First-principles data

With r²SCAN, we obtain for CaCoAgGe2 (space group F222) (remark: another spin order may be lower) a total magnetic moment of 1.74 μB/formula unit.
Calculations on Rh3Si (space group I-4) with r²SCAN (remark: the magnetic order is undecided) yield a total magnetic moment of 0.54 μB/formula unit.
Calculations on Ti6Ru6OsAl (space group R-3m) with r²SCAN yield a total magnetic moment of 0.00 μB/formula unit.
With r2SCAN+rVV10, we obtain for Cs2TlGdTe4 (space group I-42m) (remark: the magnetic order is undecided) a total magnetic moment of 7.00 μB/formula unit.
With r²SCAN, we obtain for lanarkite-type Pb2O(SeO4) a total magnetic moment of 0.00 μB/formula unit.
With r²SCAN, we obtain for Ba2NbS4 (space group I4/mmm) a total magnetic moment of 0.00 μB/formula unit.
With r²SCAN, we obtain for WMoMn4 (space group F-43m) a total magnetic moment of 0.00 μB/formula unit.
With r²SCAN, we obtain for LiAlC (space group P4/nmm) a total magnetic moment of 0.00 μB/formula unit.
Calculations on CoV (space group Pm-3m) with HSE yield a total magnetic moment of 2.0 μB/formula unit.
With HSE, we obtain for Mg6V2O9 (space group P-31m) (remark: the magnetic order is undecided) a total magnetic moment of 0.00 μB/formula unit.
With r2SCAN+rVV10, we obtain for RbAg2NbS4 (space group P1) a total magnetic moment of 0.00 μB/formula unit.
Calculations on MgZn3Te4 (space group P-43m) with r²SCAN yield a total magnetic moment of 0.00 μB/formula unit.